First-principles data

Formula  Symmetry  System  Method  Entropy at 298.15 K [J/(mol K)]  experimental value
Ti$_2$N$_2$S  P$\bar{3}$m1  -  r2SCAN meta-GGA  87.80  -
HfSH2  R3m  -  r2SCAN meta-GGA  57.00  -
W$_2$IrPt  P4/mmm  -  DFT (PBEsol)  143.00  -
Sr2SeTe  R-3m  -  DFT (PBEsol)  173.36  -
lanthanum fluoride selenide (LaSeF)  P$\bar{6}$m2  -  DFT (PBEsol)  99.63  -
hcp barium (Ba)  P6$_3$/mmc  initially HCP  PET-OMAD-S (machine-learned potential)  63.93  Ba (bcc, Im-3m): standard entropy 62.8 J/(mol K) (298 K)
Tl$_2$Se$_5$  I4/m  -  r2SCAN meta-GGA  323.33  -
GaAlP$_2$  R3m  -  DFT (PBEsol)  96.36  -
BaSr2S3  P-3m1  -  DFT (PBEsol)  215.58  -
CuPt-ordered GaAlAs$_2$  -  -  DFT (PBEsol)  124.00  -
CaLaSe2  P4/mmm  -  DFT (PBEsol)  148.88  -
Al$_4$AsSb$_3$  P3m1  -  PET-OMAD-S (machine-learned potential)  259.60  -
Sc$_2$SbAs  R$\bar{3}$m  -  PET-OMAD-S (machine-learned potential)  131.64  -
SrAg$_2$S$_2$  P$\bar{3}$m1  -  r2SCAN meta-GGA  205.20  -
Cd$_2$STe  P3m1  -  DFT (PBEsol)  170.68  -
magnesium boron nitride (Mg3BN3)  P4/mmm  at p = 5 GPa  r2SCAN meta-GGA  97.58  -